Simulation summary

| formula | symmetry | case | method | remark | result |
|---|---|---|---|---|---|
| CeOs2 | Fd-3m | (331) surface | r2SCAN meta-GGA | - | work function φ 3.40 eV |
| monoclinic HfCoP | P21/m, monoclinic | - | r2SCAN meta-GGA | - | density of states at the Fermi energy including spin-orbit interaction 0.31 per eV per atom; cohesive energy Ec including the spin-orbit interaction 5.74 eV atom⁻¹ |
| LiSr2IO6 | C2/m | - | r2SCAN meta-GGA | - | energy above the convex hull 0.0 meV per atom; cohesive energy 4.37 eV atom⁻¹; density ρ 5.42 g/cc; formation enthalpy with spin-orbit coupling -2.017 eV atom⁻¹ |
| rhombohedral AgGaTe2 | R3m, rhombohedral | - | r2SCAN+rVV10 | - | plasma frequency ωp 1.22 eV; rms Fermi velocity ⟨v_F²⟩^(1/2) 3.28 ×10⁵ m/s; interconnect figure of merit ρλ 118 ×10⁻¹⁶ Ω m²; minimum plasma frequency 0.66 eV; largest principal value of ωp 1.42 eV; resistivity–mean free path product along the best axis 90.0 ×10⁻¹⁶ Ω m² |
| triclinic C14H12ClIN2O3 | P-1, triclinic | - | r2SCAN+rVV10 | - | ⟨V_Bader⟩(C) 9.4 Å^3; ⟨V_Bader⟩(H) 5.6 Å^3; ⟨V_Bader⟩(O) 17.2 Å^3; ⟨V_Bader⟩(N) 13.6 Å^3; ⟨V_Bader⟩(I) 46.8 Å^3; ⟨V_Bader⟩(Cl) 29.0 Å^3 |
| cubic Ba2AlUO6 | Fm-3m, cubic | - | r2SCAN+U | - | density of states effective mass for electrons 9.6 m₀; effective DOS Nc (T = 300 K) 7.5e+20 cm⁻³; energy offset of the next same-spin conduction band 0.06 eV; density-of-states mass md* for holes 34 m₀; effective density of states in the valence band at 300 K 5.1e+21 cm⁻³; energy separation to the next valence band of the same spin 0.94 eV |
| cubic Na4Ag3BaF12 | Im-3, cubic | - | HSE06 hybrid DFT | - | calculated Eg 3.11 eV |
| monoclinic SbGaS2Te | Cc, monoclinic | - | DFT (PBEsol) | - | a-axis lattice constant 10.03 angstrom; b lattice parameter 9.278 angstrom; unit-cell parameter c 7.192 angstrom; density ρ 4.642 g/cc; average nearest-neighbour interatomic distance 2.371 angstrom; lattice parameter β (conventional cell) 125.0 degrees |
| LaSc2MgPd4 | R-3m | - | r2SCAN meta-GGA | - | ρλ along the worst axis 27.5 ×10⁻¹⁶ Ω m² |
| Nb4Mn8AlSn3 | Pm-3m | (210) surface | r2SCAN+rVV10 | - | surface formation energy 1.88 J/m^2 |
| rhombohedral Y8SiSe3S3 | R-3m, rhombohedral | - | r2SCAN meta-GGA | - | principal component of the electric field gradient at the silicon site -0.04 ×10²¹ V/m²; principal component of the electric field gradient at the selenium site -3.66 ×10²¹ V/m²; selenium electric field gradient (EFG) asymmetry parameter 0.49; principal component of the electric field gradient at the sulfur site -1.17 ×10²¹ V/m²; sulfur electric field gradient (EFG) asymmetry parameter 0.56; S quadrupolar coupling magnitude 1.96 MHz |
| monoclinic Ge3SiO8 | P21/c, monoclinic | - | r2SCANh | - | mean atomic volume 8.8 Å^3/atom |
| amorphous Si75Al25 oxynitride with 49% N | - | - | r2SCAN+rVV10 | a learned potential made the glass | density ρ 2.842 g/cc; Young's modulus 169.298 GPa; mean cation coordination number 4.046; mean nearest-neighbour bond distance 1.727 angstrom; energy of formation -2.004 eV atom⁻¹ |
| cubic MoMn3C | Pm-3m, cubic | - | r2SCAN meta-GGA | - | net magnetic moment μ 0.00 μ_B/atom |
| rhombohedral Cd2InAl3O8 | R-3m, rhombohedral | - | DFT (PBEsol) | - | static dielectric constant ε0 10.4 |
| L12 Pt3Ga | - | - | r2SCAN meta-GGA | - | calculated Eg 0.00 eV |